DFT results

compound, symmetry, theory, remark, mixing energy relative to FrRb2Br3 and FrRb2I3 in the P-3m1 structure [meV/atom]
Rb4Fr2IBr5, "C2/m, monoclinic", HSE, doubtful: it includes the strain energy of another functional's geometry, 3.760